Calculated properties

Task: estimate the r²SCAN+rVV10 result for NF3·HF in Cm (no spin).
Answer: formation energy from the elements -0.9 eV atom⁻¹

Task: estimate the PET-OMat-S (machine-learned potential) result for CeLi2In in #123 (remark: doubtful: it relaxed to a cell whose proportions differ from the given one's by over 8%).
Answer: formation energy from the elements 0.0 eV atom⁻¹